Computed values

Crystal	Symmetry	Functional	Sizes of the largest moments within atomic spheres (Eu) [μB]	Sizes of the largest moments within atomic spheres (Fe) [μB]
FeEuCaSbO6	No. 6	DFT-HSE06	6.42	4.05